According to r2SCAN+rVV10, Zr3TaSe8 in R-3m has a shear modulus G of 19.9 GPa, an E of 50.5 GPa, a Poisson's ratio ν of 0.27, a calculated density of 5.98 g cm⁻³, a bulk modulus −V(∂P/∂V) of 31.0 GPa and a Ranganathan–Ostoja-Starzewski anisotropy index of 6.4.
At the r2SCAN+rVV10 level, a (1 3 1) slab of Ca5P3 in C2/m shows a WF of 2.45 eV.
According to r2SCAN+rVV10, Fr2AgCl7 in I4/mmm has a heat of formation of -1.23 eV atom⁻¹.
According to r2SCAN meta-GGA, Ag5BiS5 in C2/m has a bare Drude plasma energy of 3.23 eV, a lowest unscreened intraband plasma energy over electric-field directions of 2.27 eV, a lowest plasmon frequency of 16.36 eV, a total solar absorptance of an opaque surface of 61 %, a visible light transmittance of a 10 nm film of 52 % and a spectral width of the hyperbolic regime of 0.00 eV.
At the HSE06 hybrid DFT level, Al3B4N5As2 in Imm2 shows a computed bandgap energy of 0.00 eV.
According to r2SCAN meta-GGA, LaTaGe3 in P63/mmc has a La 5d partial density of states at the Fermi level per eV per La atom of 0.30, a La 4f partial density of states at the Fermi level per eV per La atom of 0.17, a Ta 5d partial density of states at the Fermi level per eV per Ta atom of 0.98, a Ge 4s partial density of states at the Fermi level per eV per Ge atom of 0.023 and a Ge 4p partial density of states at the Fermi level per eV per Ge atom of 0.24.
According to r2SCAN+U, Cs2CeInBr6 in Pmmn has a formation energy relative to the convex hull of 40 meV/atom and a calculated density of 3.71 g cm⁻³.
At the HSE06 with spin–orbit coupling level, valence-band holes in potassium ammonozincate in P-1 shows a peak τ-scaled power factor σS²/τ at 300 K of 9.0 ×10¹⁰ W/(m K² s), a peak τ-scaled power factor σS²/τ at 600 K of 13 ×10¹⁰ W/(m K² s) and a peak τ-scaled power factor σS²/τ at 900 K of 14 ×10¹⁰ W/(m K² s).
According to r2SCAN meta-GGA, MgAg2GeSe4 in I-4 (+0.8% [100] uniaxial strain) (remark: without LO-TO splitting) has a maximum zone-center phonon frequency (no LO-TO splitting) of 281 cm⁻¹.
According to r2SCAN+rVV10 shifted to the HSE06 gap, SmHoBr3 in C2/m has a n(589 nm) at 6° from the a axis of 1.68, a refractive index along the b axis at 589 nm of 2.24 and a refractive index at 589 nm for light polarized nearly perpendicular to the ab plane of 3.00.
According to r2SCAN, with independent particles, TiZn4 in Imma has a k_film(193 nm) of 2.58 and a 193 nm refractive index (RI) of the film of 0.66.
At the HSE06 hybrid DFT level, LuLi2GaS4 in I-4 shows a heat of formation of -1.47 eV atom⁻¹.
At the r2SCAN meta-GGA level, the S(i) defect in Ta3Al2C in P4132 (remark: with one C atom pushed out of its site, with the framework broken) shows a binding energy of a single interstitial S atom of -3.56 eV.
At the r2SCAN+rVV10 level, K2HfTe2Cl in P63/mmc shows a lowest plasma energy ħω_p over all polarisations of 0.08 eV, a second-largest principal plasma energy ħω_p as a fraction of the largest of 1, a solar absorptance of a flat surface of 73 %, a daylight transmittance at a film thickness of 200 nm of 7 %, a quasi-static Q_LSPR (−ε_1/ε_2) at 555 nm of 0.00 and a reflectance at 555 nm of 20 %.
According to r2SCAN meta-GGA, In6WO12 in R-3 (under biaxial strain of -1.5% in the (11-20) plane) has an energy difference ΔE with respect to the unstrained lattice of 4.979 meV/atom and a mean in-plane stress (negative in compression) of -4.060 GPa.
According to r2SCAN+rVV10, CaScTaIr2 in I-4m2 has a heat of formation of -0.64 eV atom⁻¹.